Compound, Symmetry, Case, Functional, Remark, top zone-centre optical mode [cm-1]
KTlGeCl5Br, Imm2, -, rev-vdW-DF2, without LO-TO splitting, 286
rhombohedral H2 Hf1 Se1, R3m, -0.75% biaxial strain parallel to (0001), MACE-MPA-0 (machine-learned potential), without LO-TO splitting, 1247
tetragonal Al2 Co3 Ge1, P4/mmm, -, HSEsol, without LO-TO splitting, 386
Zn4SeTe3, Pmm2, -, N12, without LO-TO splitting, 203
orthorhombic cobalt digermanide, Cmce, -0.75% biaxial strain parallel to (001), DFT-r2SCAN, without LO-TO splitting, 301
Ga7P3As2Sb2, R3m, -, DFT-r2SCAN, without LO-TO splitting, 367
rhombohedral F6 Fr1 Os1, R3̄m, -, DFT-r2SCAN, without LO-TO splitting, 675
monoclinic europium(II) iodide, P2₁/c, -, r2SCAN+rVV10, without LO-TO splitting, 118
tetragonal Al1 O2 S1 Y1, P4mm, -, DFT-PBEsol, without LO-TO splitting, 633
trigonal Bi2 In4 S9, P3̄c1, -, DFT-r2SCAN, without LO-TO splitting, 319
GeSi8C, R3m, -, DFT-r2SCAN, without LO-TO splitting, 734
rhombohedral N9 Sb1, R3̄, at p = 6 GPa, r2SCAN+D3(BJ), without LO-TO splitting, 2240